Calculated properties

Cs₃KCd₂F₉ (space group P3̄m1) by DFT (r2SCAN) → total magnetic moment per atom 0.07 μB per atom
ScHf₂Ni₉ (space group P4/mmm) by DFT (r2SCAN) → total magnetic moment per atom 0.01 μB per atom
YF₃ (space group Pm3̄m) by DFT (r2SCAN) → total magnetic moment per atom 0.00 μB per atom
Mn₂CrCGe(100) slab (space group I4/mcm), 10.4 Å film by HSE03 → total magnetic moment per atom 1.72 μB per atom
Zr₈FeRh₃ (space group C222) by DFT (r2SCAN) → total magnetic moment per atom 0.19 μB per atom
V₃PO₇ (space group R3m), spins parallel by PBE0 → total magnetic moment per atom 0.55 μB per atom
Fe₄NiPt (space group P3m1) by DFT (r2SCAN) → total magnetic moment per atom 2.19 μB per atom
Cr2ZrO4 (space group I41/a) by r²SCAN+U → total magnetic moment per atom 0.00 μB per atom
Mg3MoO6 (space group R3) by DFT (r2SCAN) → total magnetic moment per atom 0.00 μB per atom
Sr₂BiNiO₆ (space group I4/m) by r²SCAN+U → total magnetic moment per atom 0.10 μB per atom
ThMgCd₄ (space group P6/mmm) by DFT (r2SCAN) → total magnetic moment per atom 0.00 μB per atom
RuP₃O₉ (space group P2₁/c) by DFT (r2SCAN) → total magnetic moment per atom 0.08 μB per atom